* VCrInC [P-3m1]: r²SCAN total magnetic moment per formula unit 0.00 μB
* ilmenite-type nickel titanate: r2SCAN+rVV10 (remark: other calculations of this phase find no net moment) total moment μ_tot 1.98 μB per formula unit